Computed values

Within r2SCAN+rVV10, the La-Ga-Sn compound LaGaSn (Cmcm, #63) is found to have a unit cell volume of 338.0 Å³ and a number of formula units Z of 4.
Within rVV10, ScBN2 (P-6m2) is found to have a unit cell volume of 58.94 Å³, a number of atoms in the cell of 4 and a volume per atom of 14.74 Å³.
Within r²SCAN, the Zr-Bi compound Zr5Bi (C2/m, #12) is found to have a unit cell volume of 280.7 Å³ and a number of formula units Z of 2.
strontium iridium cobalt silicide (Sr2IrCoSi2) (P-4m2, #115) was studied in DFT-LDA, where its volume of the conventional unit cell (Z = 1) equals 130.5 Å³.
Lu2OSeF2 (R-3m, #166) was studied in HSE, where its conventional cell volume (hexagonal axes) equals 536.6 Å³ and its number of atoms in the cell equals 36.
Within r2SCAN+U, actinium manganese gallium oxide (Ac3MnGa2O9) (C2/m, #12) is found to have a unit cell volume of 372.3 Å³ and a number of atoms in the cell of 30.
Within r²SCAN, LaZr2CN2 (P-3m1, #164) is found to have a conventional cell volume of 84.72 Å³ and a number of formula units Z of 1.
Within r2SCAN+U+rVV10, Tl2AgVBr6 (P-1) is found to have a volume of the unit cell of 288.9 Å³ and a number of atoms in the cell of 10.
the Fe-Cu-Au compound FeCu2Au (R-3m, #166) was studied in optPBE-vdW, where its cell volume V (hexagonal axes) equals 168.8 Å³ and its number of atoms in the cell equals 12.
Within GGA-PBEsol, manganese rhodium gold antimonide (Mn4RhAu3Sb4) (P-43m, #215) is found to have a cell volume (12 atoms) of 245.7 Å³.
Within PET-OMat-S (machine-learned potential), La4GeP2Se (P2/m, #10) is found to have a conventional cell volume (Z = 1) of 228.7 Å³.
Within r²SCAN, the Nb-Ni-Os compound Nb5Ni2Os11 (Cmmm, #65) is found to have a unit cell volume (36 atoms) of 527.0 Å³.
α-GaN was studied in PBEsol+D3, where its unit cell volume equals 45.39 Å³ and its number of formula units Z equals 2.
Cu2CdSiSe4 (Pmn21) was studied in r2SCAN+rVV10, where its cell volume V (16 atoms) equals 353.4 Å³.
Ag4CuAuNb2Te8 (I-4m2, #119) was studied in GGA-PBEsol, where its conventional cell volume equals 949.0 Å³ and its number of atoms in the cell equals 32.
CdSiPBi (I212121, #24) was studied in PET-OMat-S (machine-learned potential), where its unit cell volume (16 atoms) equals 441.6 Å³.